DFT results

trigonal Hg4SSe3 (P3m1, #156) | AM05 | unit-cell volume: 222.8 Å³ | number of formula units Z: 1
W3B (Cmcm) | PBEsol | volume of the conventional unit cell (Z = 4): 210.0 Å³ | volume per atom: 13.12 Å³
monoclinic AgInSSe (Cc, #9) | PBEsol | unit cell volume: 407.6 Å³ | number of formula units Z: 4
tetragonal Y4Bi2Sb (I-42d, #122) | r²SCAN+rVV10 | cell volume: 805.6 Å³ | number of formula units Z: 4
Ni5Si (P-62m) | PBEsol | unit cell volume: 62.06 Å³ | number of atoms in the cell: 6
RuRhAlSi (F-43m) | PET-MAD-S 1.6 (machine-learned potential) | volume of the unit cell: 203.1 Å³ | number of atoms in the cell: 16 | volume per atom: 12.69 Å³
orthorhombic HfTeO4 (Pca21, #29) | r²SCAN+D4 | volume of the unit cell (Z = 4): 306.7 Å³ | volume per atom: 12.78 Å³
cubic BaSrCaMoO6 (F-43m, #216) | r2SCAN | conventional cell volume: 576.3 Å³ | number of atoms in the cell: 40
trigonal ordered ZrSnS2.5Se1.5 (P3m1, #156) | PET-OMat-S+D3(BJ) (machine-learned potential) | conventional cell volume (12 atoms): 280.3 Å³
BeCdNCl (P3m1) | PET-OMAD-S (machine-learned potential) | unit-cell volume (Z = 1): 68.79 Å³
trigonal MgCo2O3 (P-3m1, #164) | r²SCAN+U | volume of the unit cell: 57.30 Å³ | number of formula units Z: 1 | volume per atom: 9.550 Å³
orthorhombic ordered Cd0.25Mg0.75S0.5Se0.5 (Cmm2, #35) | PET-OMat-S (machine-learned potential) | conventional cell volume: 410.8 Å³ | number of atoms in the cell: 16 | volume per atom: 25.68 Å³
tetragonal CSi7 (P-4m2, #115) | SevenNet-0 (machine-learned potential) | conventional cell volume: 137.9 Å³ | number of atoms in the cell: 8
orthorhombic Y2AuTe (Cmcm, #63) | r2SCAN | cell volume: 428.0 Å³ | number of formula units Z: 4
Na3Tl(NO3)4 (R32) | r2SCAN | cell volume V (hexagonal axes): 825.0 Å³ | number of atoms in the cell: 60 | volume per atom: 13.75 Å³
CdZnTe2 (P-4m2) | HSEsol | conventional cell volume (4 atoms): 123.6 Å³
tetragonal LiSc (P4/mmm, #123) | WC | volume of the unit cell (Z = 1): 43.01 Å³ | volume per atom: 21.51 Å³
tetragonal Ru2Al3 (I4/mmm, #139) | LAK | cell volume V (10 atoms): 138.2 Å³ | volume per atom: 13.82 Å³
Pb2CoNbO6 (Fm-3m) | r2SCAN (remark: doubtful: the cells may be in different spin or electronic states, so their differences needn't come from the stated change) | unit-cell volume: 479.2 Å³ | number of formula units Z: 4
monoclinic Mg3Se2S (Cc, #9) | r2SCAN | unit cell volume: 600.7 Å³ | number of formula units Z: 4 | volume per atom: 25.03 Å³
monoclinic ordered Ge0.1Si0.9C (Cm, #8) | r2SCAN | unit cell volume (40 atoms): 419.6 Å³
kyawthuite (BiSbO4) | SCAN | unit cell volume: 312.7 Å³ | number of atoms in the cell: 24
monoclinic NaMgZn2GaO5 (P21, #4) | r2SCAN | conventional cell volume (Z = 4): 490.0 Å³
orthorhombic Pd4Si (Cmmm, #65) | LDA | cell volume V: 145.1 Å³ | number of formula units Z: 2 | volume per atom: 14.51 Å³
K2Mo5O15 (C2/m) | r²SCAN+rVV10 | cell volume (88 atoms): 1208 Å³
trigonal NbMoCN (P3m1, #156) | PET-OMat-S (machine-learned potential) | cell volume: 87.00 Å³ | number of formula units Z: 2
tetragonal MnGa2 (P4/mmm, #123) | r²SCAN+rVV10 | cell volume: 48.27 Å³ | number of formula units Z: 1
tetragonal ordered CdSe0.5Te0.5 (P-4m2, #115) | PBE | volume of the unit cell: 132.2 Å³ | number of atoms in the cell: 4
rhombohedral Fe4Co3 (R-3m, #166) | r2SCAN | conventional cell volume (hexagonal axes): 240.0 Å³ | number of atoms in the cell: 21
orthorhombic Lu4Ni2C5 (Pmm2, #25) | r2SCAN | volume of the unit cell (Z = 1): 143.8 Å³
monoclinic NiPd2Ga8 (C2/m, #12) | r2SCAN | conventional cell volume (Z = 2): 350.7 Å³ | volume per atom: 15.94 Å³
monoclinic SnPbGe2CSi3 (Pm, #6) | LDA | cell volume: 166.5 Å³ | number of formula units Z: 1